DFT results

[PBEsol] Li2NbO6Sb [R3]: cell volume V (hexagonal axes) = 337.0 Å³, number of atoms in the cell = 30
[r2SCAN+rVV10] As2Ca6I3P [C2/m]: cell volume V = 720.5 Å³, number of formula units Z = 2
[HSE06] OSn [P213]: cell volume V (Z = 4) = 145.8 Å³
[GFN1-xTB (tight binding)] N8Si5Zr [I-4]: cell volume V = 308.7 Å³, number of atoms in the cell = 28, volume per atom = 11.02 Å³
[PBEsol] Ta3Re [Immm]: cell volume V (8 atoms) = 133.6 Å³, volume per atom = 16.70 Å³
[r²SCAN] cubic O3SrZr [Pm-3m]: cell volume V (Z = 1) = 71.50 Å³
[HISS] Mg2ZrPb [P4/mmm]: cell volume V (Z = 1) = 87.18 Å³
[PBE] Ge3Si2Sn [P3m1]: cell volume V (6 atoms) = 147.4 Å³
[r2SCAN+D4] Br2GeH2 [C2/c]: cell volume V (Z = 4) = 480.4 Å³, volume per atom = 24.02 Å³
[r²SCAN] Mg4Rh5Sc [P4/mmm]: cell volume V (10 atoms) = 151.1 Å³
[r²SCAN] CuLiNa2Se2 [P-6m2]: cell volume V (Z = 1) = 119.4 Å³
[r2SCAN+rVV10] HgIn2SSe3 [P1]: cell volume V = 194.5 Å³, number of atoms in the cell = 7, volume per atom = 27.78 Å³
[r2SCAN+D3] Bi2BrClTe2 [Pm]: cell volume V (6 atoms) = 205.6 Å³
[r²SCAN] EuTa2B6 [Immm]: cell volume V = 200.5 Å³, number of atoms in the cell = 18
[optB88-vdW] Hg5Se2Te3 [R3m]: cell volume V (hexagonal axes) = 1024 Å³, number of formula units Z = 3
[r²SCAN] CuNiSn [P3m1]: cell volume V = 99.19 Å³, number of atoms in the cell = 6